DFT results

We ran r²SCAN+rVV10 on BiCdSe$_{2}$Br (Pnma) and found that its hole effective mass along a is 1.4 m_0, its m$_{h}$* along c is 2.0 m_0 and its hole effective mass along [010] is 2.2 m_0.

We ran DFT (r2SCAN) on Na2HfTeO6 (R-3) and found that its hole effective mass in the ab plane is 4.3 m_0 and its m$_{h}$* along c is 2.4 m_0.

When Ca$_{3}$VBr$_{8}$ (R-3m) is calculated with r²SCAN+U+rVV10, the hole effective mass in the ab plane is 13 m_0 and the m$_{h}$* along c is 24 m_0.

When K$_{2}$CeMgSe$_{4}$ (P2/m) is calculated with r²SCAN+rVV10, the hole effective mass at 7 degrees from the crystallographic a direction is 1.2 m_0, the hole effective mass along [010] is 3.9 m_0 and the m$_{h}$* (7° from c*) is 4.9 m_0.

When delta-GeS2 (I41/acd) is calculated with r²SCAN+rVV10, the hole effective mass in the ab plane is 2.5 m_0 and the m$_{h}$* along c is 5.1 m_0.

We ran r²SCAN+rVV10 on CsAlH (R-3m) and found that its hole effective mass in the ab plane is 0.39 m_0 and its m$_{h}$* along c is 5.8 m_0.

When SrYInBr$_{6}$ (P-31c) is calculated with r²SCAN+rVV10, the hole effective mass in the ab plane is 0.78 m_0 and the m$_{h}$* along c is 0.79 m_0.

We ran r²SCAN+U on MgMnFeO4 (P4122) and found that its hole effective mass in the ab plane is 12 m_0 and its m$_{h}$* along c is 7.4 m_0.

When FePdBr5 (C2/c) is calculated with r²SCAN+U+rVV10, the hole effective mass along [010] is 1.3 m_0, the effective hole mass m$_{h}$ parallel to [101] is 3.0 m_0 and the effective mass of holes at an angle of 3° to [10−1] is 4.9 m_0.

We ran r²SCAN+U on RaSr2CoO5 (I4/mcm) and found that its hole effective mass in the ab plane is 30 m_0 and its m$_{h}$* along c is 0.39 m_0.

When C$_{8}$H$_{20}$ClLiO$_{8}$ (C2/c) is calculated with r²SCAN+rVV10, the effective mass of holes at an angle of 5° to [10−1] is 5.9 m_0, the hole effective mass along [010] is 30 m_0 and the effective mass of holes at an angle of 2° to [101] is 40 m_0.

When NaAlOSe (Pmc2$_{1}$) is calculated with DFT (r2SCAN), the hole effective mass along a is 1.3 m_0, the m$_{h}$* along c is 2.1 m_0 and the hole effective mass along [010] is 2.1 m_0.